Compound, Symmetry, Functional, Unit cell volume (32 atoms) [Å³], Volume per atom [Å³]
Na2ZnSiS2Se2, Fmm2, WC, 769.8, 24.06